Calculated properties

SnCdSe2 (P63mc, No. 186); r2SCAN+rVV10; cell volume (Z = 2) 233.2 Å³
TiHfS4 (P-6m2, No. 187); r2SCAN+D3(BJ); volume of the conventional unit cell (6 atoms) 125.0 Å³
Y2Mn2Te5 (C2/m, No. 12); r2SCAN+rVV10; cell volume V 542.9 Å³; number of atoms in the cell 18
nickeline (NiAs); DFT-r2SCAN; unit cell volume 56.36 Å³; number of atoms in the cell 4
Ce2Ni2Zn (Immm, No. 71); DFT-r2SCAN; unit-cell volume 186.6 Å³; number of atoms in the cell 10; volume per atom 18.66 Å³
Ag2CdGeS3Te (Cm, No. 8); DFT-HSE06; unit-cell volume (16 atoms) 403.4 Å³
WVS4 (P-6m2, No. 187); PBE+D3(BJ); cell volume (Z = 1) 101.6 Å³; volume per atom 16.93 Å³
Li7Lu8AgO16 (Cm, No. 8); DFT-HSE06; volume of the conventional unit cell (Z = 2) 768.6 Å³; volume per atom 12.01 Å³
Mg2CdZn2O5 (Imm2, No. 44); DFT-r2SCAN; volume of the conventional unit cell (20 atoms) 252.0 Å³
SrCu3O4 (Cmmm); DFT-r2SCAN; unit cell volume 212.4 Å³; number of formula units Z 2; volume per atom 13.28 Å³
Cs2MgGeTe4 (I-42m, No. 121); r2SCAN+rVV10; cell volume V (16 atoms) 601.4 Å³; volume per atom 37.59 Å³
Ag2Te2Se (C2/m, No. 12); AM05; unit cell volume (10 atoms) 254.2 Å³
CsNa6Hg4 (P-6m2, No. 187); DFT-r2SCAN; volume of the conventional unit cell (Z = 1) 350.0 Å³; volume per atom 31.82 Å³
Zr5Zn4Al (P4/mmm, No. 123); r2SCAN+SOC; conventional cell volume 185.2 Å³; number of formula units Z 1
Heusler Co2MnGa (Fm-3m, No. 225); MACE-MPA-0 (machine-learned potential); unit cell volume 189.4 Å³; number of atoms in the cell 16; volume per atom 11.84 Å³
BiMg2Sb3I4 (R3m, No. 160); HSE06+D3; volume of the conventional unit cell (hexagonal axes) 990.9 Å³; number of formula units Z 3; volume per atom 33.03 Å³
Nb2VMo (Fm-3m, No. 225); rSCAN; unit-cell volume (16 atoms) 258.6 Å³
ZrHfO4 (P-4m2, No. 115); DFT-PBEsol; volume of the unit cell 65.66 Å³; number of atoms in the cell 6
Mg2Zn (I4/mmm, No. 139); DFT-PBE; unit-cell volume (Z = 2) 117.9 Å³
SrCrO2 (P4/mmm); PET-OMat-S (machine-learned potential) (remark: not the ground state); unit cell volume 57.49 Å³; number of formula units Z 1
PbZnTe2 (I4/mcm, No. 140); PET-MAD-S 1.6 (machine-learned potential); conventional cell volume (Z = 4) 460.0 Å³; volume per atom 28.75 Å³
Li2N2S3O3 (C2, No. 5); PBE+D3; volume of the unit cell 274.5 Å³; number of atoms in the cell 20
Na6VH8 (Fm-3m, No. 225); DFT-r2SCAN; unit-cell volume 810.0 Å³; number of atoms in the cell 60
dhcp Al (P63/mmc, No. 194); PBE+D3(BJ); cell volume V (4 atoms) 63.56 Å³